Calculated properties

crystal & symmetry & method & energy above hull [meV/atom] & cohesive energy [eV/atom] & states at Fermi level [per eV per atom] & unenhanced Sommerfeld coefficient [mJ/(mol K²)] & density [g/cm³] & formation energy with spin-orbit coupling [eV/atom] \\
\hline
La2Rh3PtP4 & P-4m2 & r2SCAN meta-GGA & 39 & 5.55 & 0.45 & 10.6 & 8.74 & -1.201 \\